Simulation summary

crystal & space group & system & functional & remark & result \\
\hline
MnPd$_{5}$Si & P4/mmm, No. 123 & (001) biaxial strain, ε = +3.6% & DFT (LDA) & - & strain energy E$_{s}$ 27.13 meV per atom; average in-plane stress (tensile positive) 7.803 GPa \\
PtPdNiGa & Pmmm, No. 47 & - & DFT-r2SCAN & - & ΔH$_{f}$ -0.42 eV per atom \\
HgBeTe2 & I-42d, no. 122 & I substitutional on Te (I_Te) & DFT-HSE06 & further charges may be stable & (−/+) thermodynamic transition level above the valence band edge 1.86 eV; (−/+) thermodynamic transition level below the conduction band edge 0.04 eV \\
HfZr$_{3}$N & Pmn2$_{1}$, No. 31 & (010) slab, terminated by HfZr over 2 Zr & DFT-r2SCAN & - & E$_{surf}$ 1.78 J/m2 \\
Na$_{3}$TlCl$_{6}$ & P$\bar{3}$1c, No. 163 & - & r²SCAN+rVV10 & - & mean Bader effective charge Q$_{B}$ of Na 0.89 e; mean Bader effective charge Q$_{B}$ of Tl 1.39 e; mean Bader effective charge Q$_{B}$ of Cl -0.67 e \\
Ti3VTe8 & R-3m & neutral N interstitial, 24-atom cell & r²SCAN+D3(BJ) & - & mean density of states in a window of roughly ±0.4 eV centred on E$_{F}$ 0.429 states/eV per atom; spin polarisation near the Fermi level 30.17 %; M$_{tot}$ per cell 2.558 Bohr magnetons; largest atomic spin magnetic moment 1.800 Bohr magnetons \\
wurtzite aluminum nitride & - & vacancy-mediated Mg diffusion on the Al sublattice, net charge -4 & DFT-HSE06 & The guest and the vacancy have formal charges of one sign, so they may repel, and be kept together only by the definition & (0 0 1) in-plane migration barrier 2.39 eV; maximum saddle-point energy of jumps in which the solute moves 1.50 eV \\
CdGaBO4 & I-4 & - & DFT-r2SCAN & - & V$_{zz}$ at the B nucleus 0.041 ×10²¹ V/m²; EFG asymmetry (B) 0.00; magnitude of e²qQ/h at the B site 0.040 MHz; highest NQR transition frequency for B 0.020 MHz; V$_{zz}$ at the O nucleus -7.68 ×10²¹ V/m²; EFG asymmetry (O) 0.90 \\
Cs$_{2}$PuO$_{5}$ & P4/mmm, No. 123 & - & r²SCAN+rVV10 & - & V$_{zz}$ at the Cs nucleus 10.8 ×10²¹ V/m²; EFG asymmetry (Cs) 0.68; magnitude of e²qQ/h at the Cs site 0.899 MHz; highest NQR transition frequency for Cs 0.183 MHz \\
Na$_{2}$PtS$_{2}$ & Immm, No. 71 & (010) slab, 13.2 Å thick film & DFT-r2SCAN & - & computed smallest direct gap 1.299 eV \\
wurtzite-derived Mg2SbN3 & Cmc21 & - & DFT-r2SCAN & - & k²_max (thickness-shear mode) 10.9 %; maximum effective transverse piezoelectric coefficient e$_{31}$,f 1.13 C m⁻²; highest figure of merit for piezoelectric energy harvesting 12.5 GPa \\
B$_{4}$N$_{2}$PAs & P3m1, No. 156 & - & DFT-PBEsol & - & min. optical phonon freq. at Γ (imag. as negative) 127.5 cm⁻¹ \\
VTa$_{2}$ & P$\bar{3}$m1, No. 164 & - & PBEsol+DMFT & - & largest lasting magnetic moment of any d shell in the paramagnetic regime 0.507 Bohr magnetons; largest instantaneous d-shell magnetic moment 1.929 Bohr magnetons; quasiparticle mass enhancement 1.252 \\
BiCuPdTe3 & P212121 & - & r²SCAN+rVV10 & - & m$_{e}$* along c 0.29 m₀; electron effective mass along a 0.36 m₀; electron effective mass along b 0.48 m₀ \\
zircon-type ZrSiO$_{4}$ & - & interstitial Cu (Cu$_{i}$) diffusion, singly positive & DFT-HSE06 & - & migration energy along [0 0 1] 0.05 eV \\
MnZr(BO3)2 & R-3 & - & r²SCAN+U & - & magnetic moment 0.00 μB per atom \\
BaV$_{8}$O$_{21}$ & P$\bar{1}$, No. 2 & - & r²SCAN+U & - & ΔH$_{f}$ -2.41 eV per atom \\
Ag$_{2}$Ga$_{2}$Se$_{3}$S & C2, No. 5 & F at the Se position, Wyckoff 2a (0, 0.72, 0), at the chemical potential limit that most favors the defect & r²SCAN with HSE06 band edges & - & energy of formation for net charge +1 with the electron chemical potential at the VBM 0.35 eV; energy of formation for net charge -1 with the electron chemical potential at the VBM 3.04 eV \\
NaHg2O2I & P6222 & - & DFT-r2SCAN & - & per-atom electron population of the occupied Hg(5d) states 9.7; normalized first moment of the occupied Hg 5d projected density of states about the VBM -5.87 eV; per-atom electron population of the occupied O(2p) states 5.1; normalized first moment of the occupied O 2p projected density of states about the VBM -2.41 eV; per-atom electron population of the occupied I(5p) states 5.7; normalized first moment of the occupied I 5p projected density of states about the VBM -1.21 eV \\
Sr$_{2}$HgGe & Fm$\bar{3}$m, No. 225 & - & DFT-r2SCAN & - & average volume per atom 29.7 A^3/atom \\
PdAu5Zn4 & Cmmm & on the lattice of PdAu5Cu4 & HSEsol & - & mean density of states in a window of roughly ±0.2 eV centred on E$_{F}$ 0.236 states/eV per atom \\
AuBi$_{2}$Se & R$\bar{3}$m, No. 166 & - & r²SCAN+rVV10 & - & λ$_{dip}$ (reflectance) 680 nm; reflectivity at the bottom of the spectral dip 67 % \\
Mg$_{2}$Au$_{4}$ZnAl & R$\bar{3}$m, No. 166 & - & DFT-r2SCAN & - & imaginary part of the interband dielectric function at 3 eV 4.4; imaginary part of the interband dielectric function at 5 eV 3.1 \\
CsCl-type rhodium aluminide & - & single copper impurity atom & DFT-r2SCAN & it replaces Al; with a chemical potential of -2.33 eV for the replaced atom & E$_{sol}$ relative to the pure solute element -0.92 eV \\